- Al2Si2O5(OH)4 in P1: r2SCAN+rVV10 and r2SCAN longitudinal e_max 0.77 C m⁻², absolute value of the hydrostatic piezoelectric modulus d_h 5.2 pC/N, largest squared electromechanical coupling coefficient for thickness vibration 10.5 %, maximum e_31,f of a clamped film 0.67 C m⁻²
- defect chalcopyrite cadmium indium telluride: r2SCAN+rVV10 and r2SCAN longitudinal e_max 0.19 C m⁻², max. longitudinal piezo coefficient d 4.6 pC/N, maximum shear piezoelectric charge constant 9.0 pC/N, absolute value of the hydrostatic piezoelectric modulus d_h 0.0 pC/N, maximum longitudinal piezoelectric voltage coefficient g_33* 44.5 mV m/N, largest squared electromechanical coupling coefficient for thickness vibration 0.6 %